{"compound": "MoPd12Zn3", "space_group": "P4/mmm", "method": "r2SCAN", "permittivity at 633 nm (ε1)": -11, "permittivity at 633 nm (ε2)": 21}
{"compound": "CaLaGa₂", "space_group": "#225", "method": "r2SCAN", "permittivity at 633 nm (ε1)": 1.5, "permittivity at 633 nm (ε2)": 30}
{"compound": "TiVSn2O8", "space_group": "Immm", "method": "PBE0", "shear modulus (Hill average) [GPa]": 117.8, "Young's modulus (Hill average) [GPa]": 303.3, "highest zone-centre vibration of the computed cell [cm⁻¹]": 810.5, "largest spin moment on one atom [μB]": 0.872, "Poisson's ratio (Hill average)": 0.287, "longitudinal speed of sound in a polycrystal [km/s]": 8.209}
{"compound": "Mg₂Ga₂S₅", "system": "free-standing 2D crystal", "method": "HSE06+D3", "lattice constant a [Å]": 3.686, "mean distance to the nearest neighbour [Å]": 2.338, "height between the outermost atoms [Å]": 12.02}
{"compound": "La₄Mg", "space_group": "#87", "method": "r2SCAN", "bulk modulus [GPa]": 28}
{"compound": "CaPd₂Al₂", "space_group": "#139", "method": "r2SCAN", "interband ε2 (3 eV)": 4.0, "interband ε2 (5 eV)": 4.5}
{"compound": "In0.1875Al0.25Ga0.5625As/Al0.375Ga0.625As0.625P0.375 on GaAs(001)", "method": "HSE06 + spin-orbit coupling", "electron barrier from the first layer into the second [eV]": 0.184, "hole barrier from the first layer into the second [eV]": 0.266, "theoretical first layer's gap [eV]": 1.429, "theoretical second layer's gap [eV]": 1.879}
{"compound": "BaPdSn₃", "space_group": "#107", "method": "PBEsol + spin-orbit coupling", "plasma energy (a) [eV]": 4.7, "plasma energy (c) [eV]": 3.7}
{"compound": "W₃Tl on a HfO₂ substrate", "method": "r2SCAN", "remark": "a learned potential made the glass", "work function of the parted electrode [eV]": 4.211, "unrelaxed work of separation [J/m²]": 0.892}
{"compound": "ScVRh₂Sb₂", "space_group": "#31", "method": "r2SCAN", "electron effective mass [m_e]": 1.40}
{"compound": "double perovskite LiLa₂ReO₆", "method": "r2SCAN", "density [g/cm³]": 7.53, "energy above competing phases [meV/atom]": 35, "cohesive energy [eV/atom]": 6.26}
{"compound": "Sn₂Sb₂Te₃S₂", "space_group": "#8", "system": "-1.5% biaxial strain in the (100) plane", "method": "PBEsol", "remark": "doubtful", "energy relative to the unstrained cell [meV/atom]": 4.851}
{"compound": "ZnCoO₃", "space_group": "#15", "method": "r²SCAN+U", "distance to the next valence band of its spin [eV]": 0.30}
{"compound": "Ba₂CaCu₂HgO₆", "space_group": "#123", "system": "(102) facet", "method": "r2SCAN", "remark": "may be polar", "surface energy [J/m2]": 0.87}
{"compound": "Fe₅Co₆Si", "space_group": "#71", "method": "r2SCAN", "elastic constant (C44) [GPa]": 154, "elastic constant (C55) [GPa]": 83.3, "elastic constant (C66) [GPa]": 152}
{"compound": "MgAg₂Zn₉", "space_group": "#166", "method": "r2SCAN", "interband ε2 (0.5 eV)": 53, "interband ε2 (0.75 eV)": 38, "interband ε2 (1 eV)": 49, "interband ε2 (1.25 eV)": 64, "interband ε2 (1.5 eV)": 65, "interband ε2 (2 eV)": 35}